First-principles data

Cu6PbWS8 (F-43m); PBEsol+U; volume of the unit cell 1265 Å³; number of atoms in the cell 64